DFT results

Task: estimate the DFT-r2SCAN result for amorphous SiO2/HfO2 with a mixed-oxide dipole layer (75% Ga, 25% Al) (remark: a learned potential made the glass).
Answer: added thickness 2.04 Å and energy per cation from its crystalline oxide 0.319 eV

Q: What does r²SCAN+rVV10 give for AgCd2InS4 (space group #121)?
A: The mean linear thermal expansion at 300 K is 3.1 ppm/K, the mean linear thermal expansion from 300 to 1000 K is 3.8 ppm/K, the fully quasi harmonic thermal expansion at 300 K is 3.2 ppm/K, the mean Gruneisen parameter at 300 K is 0.37, the thermal pressure at 300 K is 0.58 MPa/K and the zero point swelling is 0.42 % of volume.

Task: estimate the DFT-r2SCAN result for LaPdGe2 (010) (space group #63) (terminated by a half-occupied layer of La, with Ge beneath).
Answer: work function 2.58 eV

Q: What does r²SCAN+DMFT at 600 K with a fixed double counting give for 211 MAX phase chromium aluminum carbide (double counting: fixed, bands: r2scan, kelvin: 600)?
A: The magnetic ions' share of the states at the poorer edge of the gap by DMFT, taken as 0 if there is no gap or a wide band sets it is 0.00 %.

Task: estimate the DFT-r2SCAN result for BaCuAl6 (space group #123).
Answer: absorption of a small sphere in water (400 to 700 nm) 9.2 μm²/μm³ and absorption of a small sphere in water (700 to 1350 nm) 5.4 μm²/μm³

Q: What does DFT-r2SCAN give for Sr2Pt2Zn (space group #71)?
A: The permittivity at 633 nm (ε1) is -0.78 and the permittivity at 633 nm (ε2) is 8.8.

Q: What does DFT-r2SCAN give for FeCoGe2 (space group #191)?
A: The formation energy is -0.03 eV per atom.

Task: estimate the r²SCAN with HSE06 band edges result for crystalline Ta3HfC4 on amorphous Al2O3 with 2 O/nm² between them (remark: a learned potential made the glass; doubtful).
Answer: hole barrier 3.42 eV